DFT results

formula; symmetry; system; expt.; functional; remark; result
SrEuCa₂Mg₂P₂As₂; Cm; superlattice with 1/1 periodicity; -; PBEsol; -; heat of formation -1.10 eV/atom
Ag₂BeSiS₄; I4̄; antisite Be on the Si sublattice; -; DD-RSH-CAM; further charges may be stable; "donor level (0/+1) above Ev 0.39 eV; donor level (0/+1) below Ec 3.54 eV; transition level (-2/0) above Ev 1.33 eV; transition level (-2/0) below Ec 2.59 eV"
MgSb₂O₆; P4₂/mnm; -; density 5.99 g/cm³ (byströmite, calculated from X-ray cell); r2SCAN; -; "elastic shear modulus 107 GPa; E 270 GPa; ν 0.26; density 5.99 g/cm³; bulk modulus 185 GPa; universal elastic anisotropy index 1.2"
Cs₃MgH₅; I4/mcm; -; -; r2SCAN; -; "temperature coefficient of the valence band edge at 300 K (fixed lattice) 0.20 meV/K; fixed-lattice zero-point renormalisation of the valence band edge 220 meV; electron–phonon renormalisation of the valence band maximum at 300 K with fixed lattice parameters 247 meV"